Computed values

* cubic ordered CdSe0.75S0.25 (P-43m, cubic): PBE enthalpy of mixing ΔH_mix from the F-43m end members CdS and CdSe 4.329 meV/atom